Compound & Space group & System & Theory & Result \\
\hline
Hf5Ga3 & No. 193 & partner: Ag(111), face: (0 0 1) & DFT-r2SCAN & W_adh with Ag(111) (DFT, r²SCAN) 2.31 J/m2; ratio of work of adhesion to work of cohesion for the interface with Ag(111) (DFT-r2SCAN) 1.28 \\
Zr2Zn & No. 63 & - & DFT-r2SCAN & G 37.6 GPa; Young's modulus 100 GPa; Poisson's coefficient ν 0.33; crystal density 6.86 g cm⁻³; incompressibility K 99.8 GPa; universal anisotropy index A^U 1.2 \\
Mg3Pt2Ag & No. 65 & - & DFT-r2SCAN & silver electric field gradient (V_zz) 2.92 ×10²¹ V/m²; asymmetry parameter of the electric field gradient at Ag 0.31 \\
2D heterostructure SnSe2/PdS2 & - & - & r2SCAN+rVV10 with HSE06 band edges & conduction band offset (SnSe2 relative to PdS2) -1.03 eV \\